Computed values

* Li4ICl3 [Pm-3m]: PBE (remark: doubtful: the cell and its end members may not have kept one structure) ΔH_mix relative to LiCl (Fm-3m) and LiI (Fm-3m) 65.41 meV/atom